Compound & Space group & System & Method & Result \\
\hline
marcasite FeTe2 & Pnnm & Br on Te's site & r2SCAN with HSE06 band edges & unpaired electrons (charge +1) 0.00; unpaired electrons (charge 0) 1; unpaired electrons (charge -1) 0.00 \\
VCrRh$_{6}$ & P4/mmm & - & r²SCAN & quadrupole coupling size (Cr) 2.36 MHz; highest NQR line (Cr) 1.18 MHz \\